YGa6AlN8 in P-42m, neutral Al interstitial, 32-atom cell by GGA-PBEsol (remark: doubtful: two programs disagree under PBEsol) -> total spin magnetic moment of the cell 0.968 μ_B